formula, symmetry, system, theory, remark, electron band mass [m_e], lab value
La2O2Te, "I4/mmm, #139", "biaxial ε∥ = +3%, (001) plane", PBEsol, doubtful, 1.45, -
MgZnSc4Se8, F-43m, -, PBEsol, -, 0.25, -
zinc-blende ZnSe, F-43m, -0.75% biaxial strain in the (001) plane, PBE, -, 0.09, "unstrained ZnSe (F-43m): electron mass = 0.141 m_e (cyclotron mass at 117 meV photon energy, cyclotron resonance)"
cristobalite-type BPO4, -, under an applied pressure of 4.5 GPa, mBJ, -, 0.65, -
KLiTa2O6, "C2, #5", -, r²SCAN, doubtful, 2.38, -
PbSb2O6, P-31m, -, LDA, -, 0.40, -
T2-MgAl2C2, "P-3m1, #164", -, LDA, -, 0.36, -
TiSiC2, P3m1, +2% uniaxial strain along [0001], GLLB-SC, doubtful, 0.38, -